DFT results

In3Al2PSb4 [R3m], +3% biaxial strain in the (0001) plane; r²SCAN; energy relative to the unstrained cell 17.94 meV/atom; mean in-plane stress, positive in tension 2.961 GPa
brookite TiO2, uniaxially strained by +1.6% along [001], zero transverse strain; GGA-PBEsol; calculated band gap 2.37 eV [lab value: unstrained TiO2 (brookite, Pbca): band gap 3.2 eV]
Sc3Br7Cl [Cm, No. 8]; r2SCAN+rVV10; magnetisation 0.038 T; spin polarisation at Fermi level 100 %
AlBP2 [Pmn2_1, No. 31]; AM05; volume 15.5 Å³/atom
zinc blende MnSe; r2SCAN and HSE06; largest longitudinal e 0.09 C/m²; largest longitudinal d 2.3 pC/N; largest shear d 4.0 pC/N; size of hydrostatic d 0.0 pC/N; largest longitudinal g 33.2 mV m/N; largest thickness coupling k2 0.2 %
MgSc3Pd2 [P4/mmm]; r²SCAN; formation energy -0.63 eV/atom
Y2PdPt [Pmn21]; r²SCAN; nearest neighbours (Y–Pd) 2.88 Å; nearest neighbours (Pd–Pt) 2.89 Å; nearest neighbours (Y–Pt) 2.91 Å
Sr2MoO5 [P1, No. 1]; r²SCAN; calculated least direct gap 2.29 eV
SnMoF5 [C2/c]; r2SCAN+U shifted to the HSE06 gap; refractive index at 589 nm (along b) 1.75; refractive index at 589 nm (along a) 1.81; refractive index at 589 nm (perpendicular to the ab plane) 1.83
Nd(HCO2)3 [R3m, No. 160]; r²SCAN; static dielectric constant 6.8
rocksaline MgMoN2, Hf_Mo, substituted fraction x = 1/8; PBEsol+DMFT; largest lasting moment of a d shell in the paramagnet 0.105 μB; largest instantaneous moment of a d shell 1.672 μB
PrHg(110) on a La2O2Te(103) substrate; r2SCAN+rVV10; shortest distance across 2.41 Å; interface dipole 0.872 eV